According to r2SCAN+rVV10 with HSE06 band edges, V_{Bi} in SnBi4S7 (space group P-3m1) (Wyckoff 2d, x = 1/3, y = 2/3, z = 0.16, chemical potentials most favourable to this defect) (remark: further charges may be stable) has a formation energy for EF in the middle of the band gap of 1.29 eV. At the r2SCAN, with a whole hole level, X2-Sc2SiO5 (space group C2/c) (element: O, hole: whole) shows a first-inflection energy of the oxygen K absorption edge with a full 1s core hole of 531.7 eV, a position of the first O K-edge XANES peak (full core hole) of 533.5 eV, a full-core-hole (FCH) O 1s photoabsorption cross section at the lowest-energy peak of 0.685 Mb and a position of the most intense feature in the oxygen K-edge spectrum calculated with a full 1s hole of 537.6 eV. At the r2SCAN level, Rh4Sc2GeSi (space group Amm2) (remark: metallic, and in good metals electrons carry most of the heat) shows a ratio of bulk to shear moduli (K/G) of 2.33, a compressional wave velocity of 5.77 km/s, a speed of sound (transverse waves) of 3.01 km/s, an average elastic wave velocity vm of 3.37 km/s, a ΘD of 405 K and a theoretical minimum κL of 1.1 W m-1 K-1. At the HSE06 level, SrZn2F7 (space group Cmmm) shows a magnitude of the largest F magnetic moment within atomic spheres of 0.27 Bohr magnetons and a magnitude of the largest Zn magnetic moment within atomic spheres of 0.12 Bohr magnetons. At the DD-RSH-CAM level, Li_{i} in SnF4 (space group I4/mmm) (remark: further charges may be stable) shows a transition level ε(+/0) measured from the VBM of 8.94 eV and a transition level ε(+/0) measured down from the CBM of 0.59 eV. At the r2SCAN+rVV10 level, the (0001) surface of SrPb2(BO3)2 (space group P-3) shows a surface χ (semilocal DFT) of 1.62 eV and a surface ionisation potential from a semi-local functional of 5.15 eV. At the HSE06 level, SiWCN (space group P3m1) shows a theoretical band-gap energy of 0.00 eV. At the GFN1-xTB (tight binding) level, AlIn5P5Sb (space group P3m1) (-1% axial strain in the [1-100] direction) shows an elastic strain energy of -1.624 meV per atom and an axial stress under uniaxial loading (tensile positive) of -0.310 GPa. According to r2SCAN + spin-orbit coupling, HgSnSe (space group P3m1) (remark: The undoped crystal's own electrons and holes change the coefficient by 10 μV/K or more up to 10²⁰ per cm³ at 300 K, up to 10²¹ at 600 K and up to 10²¹ at 900 K, and the second set's often at heavier doping and lower temperature too. Those values, of which some even have their sign reversed, hang on the overlap, and on giving electrons and holes the same relaxation time. r2SCAN can close a real gap. HSE06 gives these bands no gap) has an electrical conductivity per relaxation time σ/τ of the undoped material at 300 K of 55 ×10¹⁸ per Ω m s, an electrical conductivity per relaxation time σ/τ of the undoped material at 600 K of 63 ×10¹⁸ per Ω m s and an electrical conductivity per relaxation time σ/τ of the undoped material at 900 K of 74 ×10¹⁸ per Ω m s. At the r2SCAN level, Co2YGeP (space group I4mm) shows a ρλ along the worst axis of 16.6 ×10⁻¹⁶ Ω m² and a transport spin polarization Pt of 21 %. At the r2SCAN+U level, Fe8Co3ZnO16 (space group P-4m2) shows a bulk modulus B0 of 184 GPa. At the r2SCAN level, PbCaBa (space group Pnma) shows a theoretical density of 5.47 g/cm3, a decomposition energy (negative if stable) of -54 meV per atom and a cohesion energy of 3.10 eV/atom.